First-principles data

| Formula | Symmetry | Functional | Spin moment of Eu [μB] |
|---|---|---|---|
| perovskite europium titanate | Pm-3m | rVV10 | 6.60 |